Within r²SCAN+rVV10, a-Ge–S (39 at.% Ge and 61 at.% S) (remark: a learned potential made the glass) is found to have a lattice vibrational entropy at 300 K of 3.78 k_B per atom and a zero-point energy per atom of 40.3 meV atom⁻¹.
amorphous Ta2O5 was studied in r²SCAN+rVV10 (remark: a learned potential made the glass), where its lattice vibrational entropy at 300 K equals 2.43 k_B per atom and its zero-point energy per atom equals 72.0 meV atom⁻¹.
a-C3H (density 2.478 g/cm³) was studied in r²SCAN+rVV10 (remark: a learned potential made the glass), where its lattice vibrational entropy at 300 K equals 0.473 k_B per atom and its zero-point energy per atom equals 209 meV atom⁻¹.
Within r²SCAN+rVV10, a-SiBC (atomic ratio Si:B:C = 70:13:17, density 2.531 g/cm³) (remark: a learned potential made the glass) is found to have a lattice vibrational entropy at 300 K of 1.94 k_B per atom and a zero-point energy per atom of 78.0 meV atom⁻¹.
Within r²SCAN+rVV10, amorphous zirconium hafnium tantalum oxide (Hf/(Zr+Hf+Ta) = 0.14, Ta/(Zr+Hf+Ta) = 0.1) (remark: a learned potential made the glass) is found to have a lattice vibrational entropy at 300 K of 2.27 k_B per atom and a zero-point energy per atom of 68.8 meV atom⁻¹.
Within r²SCAN+rVV10, a-SiZnTiOx (Si:Zn:Ti = 64:24:12) (remark: a learned potential made the glass) is found to have a lattice vibrational entropy at 300 K of 2.00 k_B per atom and a zero-point energy per atom of 92.5 meV atom⁻¹.
a-Si0.298C0.649N0.053:H (6 at.% H, density 2.060 g/cm³) was studied in r²SCAN+rVV10 (remark: a learned potential made the glass), where its lattice vibrational entropy at 300 K equals 1.199 k_B per atom and its zero-point energy per atom equals 131 meV atom⁻¹.
a-Hf-Si-O-N (cation ratio Hf:Si = 77:23, N/(N+O) = 0.29) was studied in r²SCAN+rVV10 (remark: a learned potential made the glass), where its lattice vibrational entropy at 300 K equals 2.29 k_B per atom and its zero-point energy per atom equals 76.5 meV atom⁻¹.
a-BSrOx (B:Sr = 63:37) was studied in r²SCAN+rVV10 (remark: a learned potential made the glass), where its lattice vibrational entropy at 300 K equals 2.13 k_B per atom and its zero-point energy per atom equals 102 meV atom⁻¹.
Within DFT-r2SCAN, a-TiSi (atomic ratio Ti:Si = 60:40) (remark: a learned potential made the glass) is found to have a lattice vibrational entropy at 300 K of 2.90 k_B per atom and a zero-point energy per atom of 47.2 meV atom⁻¹.
amorphous zirconium tantalum oxide (Ta/(Zr+Ta) = 0.09) was studied in r²SCAN+rVV10 (remark: a learned potential made the glass), where its lattice vibrational entropy at 300 K equals 2.26 k_B per atom and its zero-point energy per atom equals 68.7 meV atom⁻¹.
a-HfLaTiOx (Hf:La:Ti = 73:21:6) was studied in r²SCAN+rVV10 (remark: a learned potential made the glass), where its lattice vibrational entropy at 300 K equals 2.57 k_B per atom and its zero-point energy per atom equals 64.5 meV atom⁻¹.